{"formula": "BaSrMnO4", "sg": "I4mm", "xc": "r²SCAN+U", "B_0 [GPa]": 118}
{"formula": "Sn₄Zn₄SeSTe₆", "sg": "P1̄, No. 2", "xc": "PET-MAD-S 1.6 (machine-learned potential)", "B_0 [GPa]": 39}
{"formula": "Y₆P₂Se₃S", "sg": "C2/m, No. 12", "xc": "r2SCAN", "B_0 [GPa]": 86}
{"formula": "HfZn3", "sg": "Pm-3m", "xc": "r2SCAN", "B_0 [GPa]": 113}
{"formula": "Ca₂Rh₃PdAs₄", "sg": "P4̄m2, No. 115", "xc": "r2SCAN", "B_0 [GPa]": 120}
{"formula": "SrMo₂Si₂C", "sg": "P4/mmm, No. 123", "xc": "r2SCAN", "B_0 [GPa]": 150}
{"formula": "IrBi₂", "sg": "P2₁/c, No. 14", "xc": "r²SCAN+rVV10", "B_0 [GPa]": 108}
{"formula": "PdAgZn₄", "sg": "C2/m, No. 12", "xc": "r2SCAN", "B_0 [GPa]": 117}